Ti2NiB2 [P4/mbm] | DFT-LDA | N(E) within ~0.2 eV of EF 0.655 states/eV per atom
Al3 Cu1 Ge2 Ti3 [P6̄2m] | r2SCAN meta-GGA | C_abs/V of a small sphere in water (400–700 nm) 12 μm²/μm³ | C_abs/V of a small sphere in water (700–1350 nm) 4.3 μm²/μm³
wolframite-type MnMoO4 [P2/c] | r2SCAN+U | Mn 3d PDOS per atom integrated over occupied states 5.1 | band center ε_3d − E_VBM of occupied Mn states -2.30 eV | Mo 4d PDOS per atom integrated over occupied states 3.3 | band center ε_4d − E_VBM of occupied Mo states -5.17 eV | O 2p PDOS per atom integrated over occupied states 4.9 | band center ε_2p − E_VBM of occupied O states -3.68 eV
ordered AgIn₀.₅Al₀.₅Se₂ [I4̄], Sn_In, in the growth that favours it most | r2SCAN+rVV10 with HSE06 band edges | E_form at the VBM (q = +1) -0.41 eV | E_form at the VBM (q = 0) 0.88 eV | E_form at the VBM (q = -1) 2.38 eV
Ba10 O24 P6 S1 [P3̄] | r2SCAN meta-GGA | phonon free energy Fph(50 K) 72 meV atom⁻¹ | phonon free energy Fph(100 K) 69 meV atom⁻¹ | phonon free energy Fph(200 K) 56 meV atom⁻¹ | phonon free energy Fph(298 K) 34 meV atom⁻¹ | phonon free energy Fph(600 K) -66 meV atom⁻¹ | phonon free energy Fph(1000 K) -252 meV atom⁻¹
Co1 Ga1 O6 Sr1 [P3̄1m] | v2-sregTM (remark: doubtful: the cells may be in different spin or electronic states, so their differences needn't come from the stated change) | N(E) within ~0.4 eV of EF 0.661 states/eV per atom | degree of spin polarisation around EF -33.90 %
Ba1 P8 [P1̄] | r2SCAN shifted to the HSE06 gap | refractive index in the long-wavelength limit 3.13 | ion-clamped dielectric constant 9.79 | optical constant n at 589 nm 3.78 | birefringence Δn at long wavelengths 0.233 | birefringence at 589 nm 0.449 | absorption threshold for vertical transitions at α = 1 μm⁻¹ 1.85 eV
Cl3 Mo1 Se1 [C2/c] | r2SCAN+U+rVV10 | first-neighbor distance r(Se–Se) 2.28 angstrom | shortest Mo–Cl bond length 2.37 angstrom
Cu1 O8 Rb1 Se2 [C2/m] | r2SCAN meta-GGA | shortest Se–O bond length 1.61 angstrom | shortest Cu–O bond length 1.83 angstrom | shortest Rb–O bond length 2.89 angstrom
Al3 C3 Y1 [P6₃/mmc], holes | r2SCAN + spin-orbit coupling (remark: The undoped crystal's own electrons and holes change the coefficient by 10 μV/K or more up to 10¹⁸ per cm³ at 300 K, up to 10¹⁹ at 600 K and up to 10²⁰ at 900 K, and the second set's often at heavier doping and lower temperature too. Those values, of which some even have their sign reversed, hang on the gap, and on giving electrons and holes the same relaxation time. r2SCAN usually makes a gap too narrow. HSE06 gives these bands a gap of 0.60 eV) | Seebeck coefficient α for a doping density of 1e+18/cm³ at 300 K 359 μV K⁻¹ | Seebeck coefficient α for a doping density of 1e+19/cm³ at 300 K 217 μV K⁻¹ | Seebeck coefficient α for a doping density of 1e+20/cm³ at 300 K 72 μV K⁻¹
H1 Na1 Sn1 [P2₁/m] | PBEsol+SOC (remark: without LO-TO splitting) | top zone-centre optical mode 1373 1/cm
Ba1 Bi2 Hf1 [R3̄m] | optB88-vdW | calculated VBM–CBM gap 0.00 eV
K5Cu3O4 [P21] | r2SCAN+U | calculated smallest valence-to-conduction band separation at the same k-point 2.22 eV
Li2HgGeSe4 [I-42m] | r2SCAN meta-GGA | volume 24.6 A^3/atom
ordered Mg₀.₅Zn₀.₂₅Cd₀.₂₅O [I4̄] | r2SCAN meta-GGA | directionally averaged hole effective mass (harmonic mean) 1.144 m₀ | largest normal-mode wavenumber at the simulation cell's Brillouin-zone center 554.9 1/cm | mixing energy relative to MgCdO₂ and MgZnO₂ in the I4̄2d structure 11.56 meV atom⁻¹
Al37 Cu2 Fe12 [Cm] | r2SCAN meta-GGA | net spin moment 0.00 μB per atom
Rh1 Ru1 Ta1 Zn1 [F4̄3m] | r2SCAN meta-GGA | ε2^inter(0.5 eV) 40 | ε2^inter(0.75 eV) 31 | ε2^inter(1 eV) 32 | ε2^inter(1.25 eV) 29 | ε2^inter(1.5 eV) 27 | ε2^inter(2 eV) 26
ordered LiBa₀.₅Ca₀.₅P [P3̄m1] | DFT (PBEsol) (remark: without LO-TO splitting) | top zone-centre optical mode 417 1/cm
Fe₃C(011) on rhombohedral LaAlO₃(112̄0) | r2SCAN+rVV10 with HSE06 band edges (remark: this method failed a lab check: a barrier's change between two metals on one substrate) | ΦBn 1.31 eV | ΦBp 3.94 eV
Hf2 S6 Se4 Sn3 [P3m1] | SCAN+rVV10 | volume 24.0 A^3/atom
C₁₀H₂₄CoN₂O₁₆S₂ [P1̄] | r2SCAN+U+rVV10 | density of states effective mass for electrons 6.0 m₀ | effective DOS Nc (T = 300 K) 3.7e+20 cm^-3 | energy distance to the next-lowest conduction band with the same spin orientation 0.01 eV | opposite-spin CB edge relative to the overall CB minimum 0.00 eV | hole effective mass mh* 8.5 m₀ | hole density-of-states effective mass 7.1 m₀
Al5 Co1 Mn4 [P4/mmm] | r2SCAN meta-GGA | modulus of rigidity 83.1 GPa | tensile modulus 195 GPa | Poisson's ratio ν 0.17 | density 5.14 g/cm^3 | bulk modulus −V(∂P/∂V) 97.5 GPa | universal anisotropic index 1.9
Os(0001) coating on baddeleyite-type ZrO₂(001) | r2SCAN+rVV10 with HSE06 band edges | ΦBn 1.69 eV
CaPd4Si12 [Im-3] | r2SCAN meta-GGA | reflection dip wavelength λ_dip 500 nm | dip reflectivity R_dip 51 %